Compound	Functional	Ionisation potential [eV]	Vacuum level relative to the conduction band minimum [eV]
Si(111) terminated with 2/3 As and 1/3 H under +0.7% strain	HSE	5.42	4.34